## ZrNb2ReS8 (P3m1)
r²SCAN+D3(BJ) results
remark: doubtful: two programs disagree under rVV10; another spin order may be lower
total spin moment per formula unit: 1.78 μB